DFT results

With r2SCAN, we obtain for tetragonal Y2CrAgC (P4/mmm) a logarithmic derivative of the magnetic moment with respect to volume of 0.81 and a bulk modulus of 93.1 GPa.

With r2SCAN, we obtain for monoclinic Mg8IrAu2 (C2/m) an interband contribution to ε_2 at 0.5 eV of 78, an interband contribution to ε_2 at 0.75 eV of 54, an interband contribution to ε_2 at 1 eV of 40, an interband contribution to ε_2 at 1.25 eV of 28, an interband contribution to ε_2 at 1.5 eV of 18 and an interband contribution to ε_2 at 2 eV of 13.

Calculations on beta1-trinickel silicide(110) surface (outermost layer half a plane of Ni, subsurface NiSi) with r2SCAN yield a scalar surface stress ½ Tr f (positive if tensile) of 1.8 N/m.

Calculations on monoclinic K5Pt2H2S4O12ICl4 (Cm) (element: Pt) with r2SCAN, initial state alone yield a mean Pt 4f7/2 core-electron binding energy (CEBE) neglecting final-state effects of 70.37 eV and an initial-state ΔE_B of Pt 4f7/2 (max − min over sites) of 1.69 eV.

With r2SCAN, we obtain for tetragonal Mn2IrPt9 (P4/mmm) a density of electronic states at ε_F of 0.94 per eV per atom.

Calculations on orthorhombic Sr2AuZn (Amm2) with r2SCAN yield an unscreened free-carrier plasma energy ħω_p of 3.87 eV, a lowest of the three principal unscreened plasma energies of 2.95 eV, an energy of the lowest-lying plasmon of 4.25 eV, a photon-energy span of the clear window above the plasmon of 0.00 eV, a localized surface plasmon resonance quality factor −ε_1/ε_2 at 633 nm of 1.3 and a solar absorptance α_s (opaque) of 33 %.

Calculations on tetragonal BaPdF4 (I4/mcm) (300 K) with r2SCAN yield a κ_L,a of 2.3 W m-1 K-1, a κ_L along b of 2.3 W m-1 K-1 and a lattice thermal conductivity along the c axis of 3.2 W m-1 K-1.

With r2SCAN, we obtain for triclinic Cu2Mg7O9 (P-1) (remark: without LO-TO splitting) a top zone-centre optical mode of 646 cm⁻¹.

With HSE06, we obtain for orthorhombic BaLaCuS3 (Pnma) a calculated smallest valence-to-conduction band separation at the same k-point of 2.19 eV and a calculated band gap including spin-orbit coupling of 2.18 eV.

Calculations on orthorhombic LaIr2B2 (Fddd) with r2SCAN yield a C11 of 240 GPa, a C12 of 153 GPa, a C13 of 189 GPa, a C22 of 338 GPa, a C23 of 124 GPa and a C33 of 264 GPa.

Calculations on cubic chromium nitride (100) grown on tetragonal Ga2AsP(100) [zincblende (110)] with r2SCAN+rVV10 yield a work of separation (WoS) of 0.89 J/m2, a minimum atom–atom distance between film and substrate of 2.46 Å and an interfacial dipole of -0.98 eV.

With r2SCAN, we obtain for tetragonal CaPd4P2(201) surface (P4_2/mnm) a WF of 4.2 eV.

Calculations on NbF3 (Pm-3m) with r2SCAN yield a largest atomic magnetic moment of 1.04 Bohr magnetons, a volume magnetization μ_0M of 0.33 T, an unsigned degree of spin polarisation at E_F of 100 % and a min(E_non-FM) − E_FM of 18 meV per magnetic atom.

Calculations on CoIr2 (P-3m1) with r2SCAN yield an a of 2.674 Å, a unit cell dimension c of 6.419 Å, a volumetric mass density of 18.52 g/cc, an average nearest-neighbour interatomic distance of 2.587 Å and an avg. distance from Co to its 12 NNs of 2.631 Å.

With r2SCAN with spin–orbit coupling, we obtain for electrons in paraelectric LiNbO3 (R-3c) a maximum power factor per unit relaxation time (PF/τ) at room temperature of 34 ×10¹⁰ W/(m K² s), a maximum power factor per unit relaxation time (PF/τ) at 600 K of 77 ×10¹⁰ W/(m K² s) and a maximum power factor per unit relaxation time (PF/τ) at 900 K of 120 ×10¹⁰ W/(m K² s).

Calculations on hexagonal La6RuSn2 (P-62m) with r2SCAN yield a La 5d electron count per atom (filled states) of 2.2, a DOS-weighted average of E − E_F over occupied La 5d states of -1.60 eV, a La 4f electron count per atom (filled states) of 0.2, a DOS-weighted average of E − E_F over occupied La 4f states of -1.33 eV, a Ru 4d electron count per atom (filled states) of 7.3 and a DOS-weighted average of E − E_F over occupied Ru 4d states of -2.04 eV.